Within PET-OMat, harmonic, at constant volume, on a structure that the potential relaxed and DFT didn't, Lu2Fe17 [R-3m] is found to have a lattice specific heat Cv at 298 K (harmonic phonons, ML potential) of 439 J/(mol K).
Within PET-OMAD-S (machine-learned potential), LiNbO2 [P63/mmc] is found to have a 298.15 K entropy of 60.44 J/(mol K).
PdH [No. 216] was studied in a learned potential, harmonic, on a structure that the potential relaxed and DFT didn't, where its upper-to-lower edge frequency ratio of the lowest phonon band gap (machine-learning potential, 1 if no gap) equals 4.16, its ZPE (MLIP) equals 102.4 meV/atom and its vibrational entropy at 298 K by a learned potential equals 42.0 J/(mol K).
Within a learned potential, harmonic, on a structure that the potential relaxed and DFT didn't, Rb8Gd2O7 [P21/c] is found to have an upper-to-lower edge frequency ratio of the lowest phonon band gap (machine-learning potential, 1 if no gap) of 1.53, a ZPE (MLIP) of 31.9 meV/atom and a vibrational entropy at 298 K by a learned potential of 668 J/(mol K).